First-principles data

Compound, Symmetry, Theory, Cell volume (Z = 1) [Å³]
orthorhombic AsGa4N2Sb, #25, DFT (PBEsol), 142.8